* HfTi2Ag [P4/mmm]: r2SCAN average interband contribution to Im(ε) in the 800–2500 nm range 44